| formula | space group | functional | thermal pressure slope ∂Pth/∂T along a at 300 K [MPa/K] | b-axis thermal pressure coefficient at 300 K [MPa/K] | thermal pressure coefficient along the c axis at 300 K [MPa/K] |
|---|---|---|---|---|---|
| Cu2HgO4 | I41/a | DFT (r2SCAN) | 3.7 | 3.7 | 3.6 |
| AgCu2PS4 | Pmn21 | DFT (r2SCAN) | 3.2 | 2.6 | 2.8 |